{"formula": "hexagonal Mg-Ru-Pd-Sn compound Mg₃RuPd₂Sn₃", "sg": "P-62m, No. 189", "xc": "DFT (r2SCAN)", "ρλ along the worst axis [×10⁻¹⁶ Ω m²]": 26.3}
{"formula": "La3SbPN", "sg": "P21/m", "xc": "r2SCAN+rVV10", "N(EF) with SOC [per eV per atom]": 0.016}
{"formula": "hexagonal LaPt₆B₂ (lanthanum platinum boride)", "sg": "P6/mmm, No. 191", "xc": "DFT (r2SCAN)", "electric field gradient Vzz at La [×10²¹ V/m²]": 16.7, "(Vxx − Vyy)/Vzz at the La site": 0.00, "magnitude of the La quadrupole coupling constant [MHz]": 83.1, "highest NQR transition frequency for La [MHz]": 17.8, "(Vxx − Vyy)/Vzz at the B site": 0.00}
{"formula": "monoclinic Rh-Pd-Pt compound Rh₂PdPt₆", "sg": "C2/m, No. 12", "xc": "DFT (r2SCAN)", "formation energy per atom [eV/atom]": 0.02}
{"formula": "R-3m NiCl₂(0001) grown on P-3m1 Nd₂O₂S(0001)", "xc": "r2SCAN+rVV10", "interface separation energy [J/m2]": 0.27, "shortest interatomic distance across the interface [angstrom]": 3.23, "dipole potential step across the interface [eV]": -0.06}
{"formula": "rhombohedral Ta-Cr-Co compound Ta₂Cr₃Co", "sg": "R-3m, No. 166", "xc": "MACE-MPA-0 (machine-learned potential)", "G_VRH [GPa]": 79.45, "E_VRH [GPa]": 211.0, "C11 [GPa]": 301.2, "C12 [GPa]": 148.9, "C13 [GPa]": 147.7, "C33 [GPa]": 349.0}
{"formula": "Au3Bi", "sg": "P63/mmc", "xc": "DFT (r2SCAN)", "spectral width of the hyperbolic regime [eV]": 0.00, "mean ε2 over 800–2500 nm (interband only, no Drude term)": 49}
{"formula": "Cu2HgSiSe2Te2", "sg": "Fmm2", "xc": "DFT-PBEsol", "lowest ω_opt(Γ) (< 0 if imaginary) [cm⁻¹]": 26.96}
{"formula": "triclinic Bi₃AsO₇", "sg": "P-1, No. 2", "xc": "hybrid DFT (HSE06)", "computed bandgap energy [eV]": 3.43}
{"formula": "WCu4", "sg": "R-3m", "xc": "hybrid DFT (HSE06)", "computed bandgap energy [eV]": 0.00}
{"formula": "orthorhombic HfGe₂ (hafnium germanide)", "sg": "Cmcm, No. 63", "xc": "r2SCAN+rVV10", "elastic shear modulus [GPa]": 78, "E [GPa]": 194}
{"formula": "cubic Y-Cu-In compound Y₂CuIn", "sg": "Fm-3m, No. 225", "xc": "HISS", "near-Fermi-level density of states (DOS, window half-width ≈ 0.2 eV) [states/eV per atom]": 0.479, "⟨vF⟩ [10⁵ m/s]": 3.903, "G_VRH [GPa]": 39.43, "E_VRH [GPa]": 98.80, "C11 [GPa]": 107.6, "C12 [GPa]": 46.20}
{"formula": "SrMgF4", "sg": "Cmc21", "case": "F vacancy, site 4a at 0 0.47 0.39", "xc": "r2SCAN with HSE06 band edges", "free-to-bound emission linewidth at room temperature (hole capture in charge state 0) [eV]": 0.92}
{"formula": "monoclinic Sc₄Ga₄Ti₇GeNb₄Sb₄O₄₈", "sg": "Cm, No. 8", "xc": "r2SCAN with the gap of HSE06, with independent particles", "k (film, λ = 193 nm)": 1.18, "refractive index n of the film at 193 nm": 2.19}
{"formula": "rhombohedral Cu₂FeRh₃O₇ (copper iron rhodium oxide)", "sg": "R3m, No. 160", "xc": "hybrid DFT (HSE06)", "remark": "the magnetic order is undecided", "magnetic moment [μ_B/atom]": 0.00}
{"formula": "amorphous Si60H21N19 at 2.312 g/cm³", "xc": "r2SCAN+rVV10", "remark": "a learned potential made the glass; this method failed its lab check; its conductivities tend to be low", "kAF (T = 600 K) [W/mK]": 0.738}